Computed values

At the rev-vdW-DF2 level, rhombohedral AsBiSe₂Te (space group R3̄m, rhombohedral) shows a unit cell volume (hexagonal axes) of 827.6 Å³ and a number of atoms in the cell of 30.
According to HSE06, orthorhombic AgGaS₃Zn (space group C222₁, orthorhombic) has a volume of the unit cell of 506.4 Å³ and a number of atoms in the cell of 24.
According to r2SCAN, hexagonal Ga₃RuSr₂ (space group P6₃/mmc, hexagonal) has a unit-cell volume of 259.1 Å³ and a number of atoms in the cell of 12.
According to r2SCAN, cubic Ir (space group Pm3̄n, cubic) has a conventional cell volume of 118.2 Å³ and a number of atoms in the cell of 8.
At the PET-OMAD-S (machine-learned potential) level, tetragonal CdCuGaHgSe₄ (space group I4̄, tetragonal) shows a volume of the unit cell of 396.3 Å³ and a number of formula units Z of 2.
At the r²SCAN+D4 level, monoclinic Al₃Bi₄I₁₃ (space group Cm, monoclinic) shows a volume of the unit cell (40 atoms) of 1779 Å³ and a volume per atom of 44.48 Å³.
According to PBE, ZrNiSi2 (space group Pmn21) has a unit cell volume of 116.0 Å³, a number of atoms in the cell of 8 and a volume per atom of 14.50 Å³.
According to PBE, tetragonal ordered In₀.₅Al₀.₅P (space group P4̄m2, tetragonal) has a cell volume V (4 atoms) of 93.88 Å³ and a volume per atom of 23.47 Å³.
At the r2SCAN level, hexagonal CaO₅Ru (space group P6₃/mmc, hexagonal) shows a unit cell volume (Z = 2) of 206.9 Å³ and a volume per atom of 14.78 Å³.
At the HSE06 level, tetragonal F₂GdLiMgO₄Si (space group I4₁/acd, tetragonal) shows a volume of the unit cell of 1797 Å³ and a number of atoms in the cell of 160.
At the Stillinger-Weber (force field) level, monoclinic Cd₃Hg₆Se₄Te₈Zn₃ (space group C2, monoclinic) shows a cell volume V of 1453 Å³, a number of atoms in the cell of 48 and a volume per atom of 30.28 Å³.
At the r2SCAN level, tetragonal Co₂Mn₆N (space group I4/mmm, tetragonal) shows a unit cell volume (Z = 2) of 220.1 Å³ and a volume per atom of 12.23 Å³.
At the r2SCAN level, tetragonal AsCo₄GeTi₂ (space group P4/mmm, tetragonal) shows a cell volume of 98.40 Å³ and a number of formula units Z of 1.
At the r2SCAN level, tetragonal Ca₂LaNSn (space group P4/mmm, tetragonal) shows a cell volume of 122.4 Å³ and a number of atoms in the cell of 5.
At the HSE06 level, Mg2CdHg5S8 (space group I-42m) (remark: doubtful: two programs disagree under PBEsol) shows a unit cell volume of 802.6 Å³ and a number of formula units Z of 2.
At the PBE level, trigonal AlBSb₂ (space group P3m1, trigonal) shows a unit cell volume of 291.0 Å³, a number of formula units Z of 3 and a volume per atom of 24.25 Å³.
At the r²SCAN+rVV10 level, tetragonal MnRbTe₂ (space group I4̄m2, tetragonal) shows a conventional cell volume of 275.9 Å³, a number of formula units Z of 2 and a volume per atom of 34.49 Å³.
At the r2SCAN level, La2Ga3Ge2 (space group C2/m) shows a conventional cell volume of 321.6 Å³ and a number of formula units Z of 2.
At the HSE06 level, tetragonal Cu₂In₅P₄S₄Sc (space group I4̄2m, tetragonal) shows a conventional cell volume of 755.8 Å³, a number of formula units Z of 2 and a volume per atom of 23.62 Å³.
According to PBEsol, NaBaPbReO6 (space group F-43m) has a unit cell volume (Z = 4) of 552.9 Å³ and a volume per atom of 13.82 Å³.
According to PBEsol, tetragonal Ac₂CdO₄ (space group I4/mmm, tetragonal) has a cell volume (14 atoms) of 231.3 Å³ and a volume per atom of 16.52 Å³.
At the r2SCAN level, ThCo (space group Pm-3m) shows a volume of the conventional unit cell of 43.72 Å³ and a number of formula units Z of 1.
At the r²SCAN+rVV10 level, monoclinic Ca₂S₅Sb₂ (space group P2₁/c, monoclinic) shows a unit cell volume (36 atoms) of 904.0 Å³.
According to TM, cubic Cd₃MgS₄ (space group P4̄3m, cubic) has a conventional cell volume of 195.4 Å³, a number of formula units Z of 1 and a volume per atom of 24.42 Å³.
According to PBEsol, cubic CuInIrTi (space group F4̄3m, cubic) has a volume of the unit cell of 244.2 Å³ and a number of atoms in the cell of 16.
At the rVV10 level, HfZr2Se3S3 (space group P1) shows a conventional cell volume (Z = 1) of 221.4 Å³.
According to r²SCAN+D4, hexagonal ordered W₀.₅Mo₀.₅Se₂ (space group P6̄m2, hexagonal) has a conventional cell volume (6 atoms) of 135.6 Å³ and a volume per atom of 22.60 Å³.
At the PBE level, monoclinic Na₂S₃Ti (space group C2/m, monoclinic) shows a unit cell volume (Z = 4) of 478.3 Å³ and a volume per atom of 19.93 Å³.
According to PET-OMat-S (machine-learned potential), delafossite AgO₂Sc (space group R3̄m, rhombohedral) has a cell volume V (hexagonal axes, 12 atoms) of 169.8 Å³.
According to optPBE-vdW, monoclinic Co₂MnTa₂V (space group C2/m, monoclinic) has a conventional cell volume of 161.2 Å³ and a number of formula units Z of 2.
According to r²SCAN+D4, hexagonal AsPt₆SbTe₂ (space group P6̄m2, hexagonal) has a volume of the unit cell of 194.0 Å³ and a number of formula units Z of 1.
At the PET-OMat-S (machine-learned potential) level, monoclinic Al₂CuIS₃ (space group Cm, monoclinic) shows a conventional cell volume of 317.9 Å³, a number of atoms in the cell of 14 and a volume per atom of 22.71 Å³.